We ran DFT-r2SCAN on Mg2NiAg (P4/mmm) and found that its resistivity times mean free path along worst axis is 12.5 ×10⁻¹⁶ Ω m² and its spin polarisation of current is 23 %.

We ran DFT-HSE06 on tetragonal BaZnGa2Al (No. 119) (+1% [001] uniaxial strain) and found that its lowest optical phonon at the zone centre (negative if imaginary) is 79.66 cm⁻¹.

We ran DFT-HSE06 on the orthorhombic rhodium vanadate (001) surface (No. 63) (outermost layer a half-occupied layer of Rh, subsurface O, from the bulk band edges) and found that its surface ionization energy is 6.50 eV.

We ran r²SCAN with HSE06 band edges on an Al-on-Y antisite defect (Al(Y)) in monoclinic Sr6Y2Al4O15 (No. 5) (in the growth environment that most promotes this defect) (remark: further charges may be stable) and found that its formation energy with Fermi level in mid gap is 1.22 eV.

When monoclinic SrLa5F17 (No. 8) is calculated with DFT-r2SCAN (remark: has imaginary modes), the most imaginary phonon frequency is -27 cm-1, the highest phonon frequency is 458 cm-1 and the highest longitudinal phonon frequency at gamma is 458 cm-1.

When rhombohedral Sc3FeCo8 (No. 160) is calculated with DFT-r2SCAN, the magnetisation is 0.98 T and the spin polarisation at Fermi level is -66 %.

When azurite Cu3(CO3)2(OH)2 is calculated with r²SCAN+U, the energy above hull is 0.0 meV/atom and the density is 3.77 g/cm³. In experiments on it, the density is 3.77 g/cm³ (azurite, specific gravity).

We ran DFT-r2SCAN on tetragonal CuBe2GaS4 (No. 121) (remark: signs depend on the cell's orientation) and found that its ions' part of the Pockels coefficient (r41) is -0.21 pm/V and its ions' part of the Pockels coefficient (r63) is -0.17 pm/V.

When monoclinic LiCaGdS3 (No. 12) is calculated with r²SCAN shifted to the HSE06 gap, the refractive index at long wavelengths is 2.32, the electronic permittivity is 5.37, the refractive index at 589 nm is 2.45, the birefringence at long wavelengths is 0.043, the birefringence at 589 nm is 0.054 and the onset of direct absorption at 1 per μm is 2.87 eV.

We ran DFT-r2SCAN on Zr6AuAl (P4/mmm) and found that its field gradient Vzz (Al) is -0.30 ×10²¹ V/m², its field gradient's asymmetry (Al) is 0.00, its quadrupole coupling size (Al) is 1.06 MHz and its highest NQR line (Al) is 0.317 MHz.

When Ta2Ir2InSb (I-42d) is calculated with DFT-r2SCAN, the highest polar longitudinal frequency is 228 cm-1.

When tetragonal RbAgO (No. 139) is calculated with evGW0, the theoretical band gap is 3.61 eV.

When rhombohedral Al4C3 (R-3m) is calculated with DFT-r2SCAN, the net magnetic moment is 0.00 μB per atom.

When tetragonal Pt2CuIn (No. 139) is calculated with PET-OMat-S (machine-learned potential), the shear modulus (Hill average) is 55.08 GPa, the Young's modulus (Hill average) is 148.9 GPa, the elastic constant C11 is 223.1 GPa, the elastic constant C12 is 139.8 GPa, the elastic constant C13 is 139.1 GPa and the elastic constant C33 is 226.1 GPa.

We ran DFT-r2SCAN on monoclinic LiZr5P6 (No. 12) and found that its mean Bader charge (Li) is 0.89 e, its mean Bader charge (Zr) is 1.81 e and its mean Bader charge (P) is -1.66 e.

We ran DFT-r2SCAN on monoclinic Li2BaGeSeS3 (No. 8) and found that its volume is 23.4 Å³ per atom.

When orthorhombic Ta3NbRu3Co (No. 38) (applied [100]–[001] shear of +4.5%) is calculated with MS-PBEl, the theoretical band gap is 0.00 eV.

When β-Si3N4 (P63/m) is calculated with r²SCAN, averaged at 300 K, over all directions, the mean hole mass is 1.10 mₑ.

We ran r²SCAN+rVV10 on Y2Bi2O (C2/m) and found that its elastic constant (C46) is -4.8 GPa.

We ran r²SCAN+rVV10 on Pbcn V2C(111) on P41212 Ti5Si4(001) and found that its work of separation is 4.43 J/m², its shortest distance across is 1.93 Å and its contact potential is -0.60 eV.

We ran DFT-r2SCAN on hexagonal Hf2N2Se (No. 194) and found that its lowest optical phonon at the zone centre (negative if imaginary) is 52.00 cm⁻¹, its mean lattice thermal conductivity at 300 K is 17.41 W/(m K), its lattice thermal conductivity across the c axis at 300 K is 21.52 W/(m K), its lattice thermal conductivity along the c axis at 300 K is 9.210 W/(m K) and its mean lattice thermal conductivity at 300 K with a single isotope of each element is 19.18 W/(m K).

We ran PBEsol+DMFT on trigonal CoCuAl4 (No. 156) and found that its largest lasting moment of a d shell in the paramagnet is 0.339 μB and its largest instantaneous moment of a d shell is 1.373 μB.

When rhombohedral ScCa2BiO6 (No. 146) (applied [0001]–[11-20] shear of +2.25%) is calculated with WC, the theoretical smallest direct gap is 2.465 eV.

When TiN(100) (Fm-3m)/Ba2SnO4(001) (I4/mmm) is calculated with r²SCAN+rVV10 (remark: this method failed a lab check: work of separation), the work of separation is 0.867 J/m².